Simulation summary

CaLaAgF<sub>6</sub> (space group P3) by r2SCAN -> principal component of the electric field gradient at the silver site 8.71 ×10²¹ V/m², silver electric field gradient (EFG) asymmetry parameter 0.00, principal component of the electric field gradient at the calcium site -1.42 ×10²¹ V/m², calcium electric field gradient (EFG) asymmetry parameter 0.00, absolute value of eQV_zz/h at the calcium nucleus 1.40 MHz, Ca NQR frequency ν<sub>NQR</sub> (highest line) 0.300 MHz